First-principles data

PBEsol predicts that iron (P6/mmm) has a unit-cell volume of 29.94 Å³ and a number of atoms in the cell of 3.
r2SCAN+U predicts that Co3Fe2F15 (P-1) has a unit-cell volume (20 atoms) of 276.0 Å³ and a volume per atom of 13.80 Å³.
r2SCAN+rVV10 gives Te6O11Cl2 (Cmcm) a unit cell volume (Z = 4) of 1218 Å³ and a volume per atom of 16.03 Å³.
PET-OMat-S (machine-learned potential) gives DyPtGa (Pnma) a cell volume V (12 atoms) of 235.9 Å³.